BaNiO2 [Cmcm], H_{i} center; r²SCAN+U; Eb of one added H atom: -0.10 eV; effective volume of one added hydrogen atom: 4.0 Å^3; change in total magnetic moment of the cell on adding one H atom: 3 Bohr magnetons
HfAl4C4 [P-3m1], H_{i} center; revTPSS; Eb of one added H atom: -0.12 eV; effective volume of one added hydrogen atom: 1.5 Å^3; change in total magnetic moment of the cell on adding one H atom: 0.00 Bohr magnetons